First-principles data

r²SCAN predicts that 8H-zinc sulfide has a unit cell volume of 313.1 Å³ and a number of formula units Z of 8.
PET-OMAD-S (machine-learned potential) gives CaAlSiH in P3m1 a unit-cell volume (Z = 1) of 66.90 Å³ and a volume per atom of 16.73 Å³.